First-principles data

Within r2SCAN meta-GGA, tetragonal PaNdO$_4$ (#123) is found to have a shear modulus of 76 GPa and a Young's modulus of 198 GPa.

Within r2SCAN meta-GGA, orthorhombic TaThN$_3$ (#62) is found to have a shear modulus of 141 GPa and a Young's modulus of 358 GPa.

tetragonal GaPt$_9$V$_2$ (#123) was studied in r2SCAN meta-GGA, where its shear modulus equals 96.0 GPa, its Young's modulus equals 255 GPa, its Poisson ratio equals 0.33, its density equals 18 g/cm³, its hydrostatic bulk modulus equals 249 GPa and its universal anisotropy index equals 0.17.

tetragonal BiInCs$_2$ (#110) was studied in r2SCAN+rVV10, where its shear modulus equals 7 GPa and its Young's modulus equals 17 GPa.

Within r2SCAN meta-GGA, trigonal CoLa$_2$Ba (#164) is found to have a shear modulus of 8.4 GPa, a Young's modulus of 22.2 GPa, a Poisson ratio of 0.33, a density of 5.31 g/cm³, a hydrostatic bulk modulus of 20.3 GPa and a universal anisotropy index of 2.5.

Within r2SCAN meta-GGA, Nd3TaO7 (C2221) is found to have a shear modulus of 77.2 GPa, a Young's modulus of 196 GPa, a Poisson ratio of 0.27, a density of 7.45 g/cm³, a hydrostatic bulk modulus of 132 GPa and a universal anisotropy index of 0.41.

Within r2SCAN meta-GGA, rhombohedral AgCu$_2$RhSc$_4$ (#166) is found to have a shear modulus of 37.1 GPa, a Young's modulus of 99.5 GPa, a Poisson ratio of 0.34, a density of 6.10 g/cm³, a hydrostatic bulk modulus of 105 GPa and a universal anisotropy index of 0.16.

Within r2SCAN meta-GGA, monoclinic IrNiV (#8) is found to have a shear modulus of 115 GPa, a Young's modulus of 303 GPa, a Poisson ratio of 0.32, a density of 13.3 g/cm³, a hydrostatic bulk modulus of 273 GPa and a universal anisotropy index of 0.84.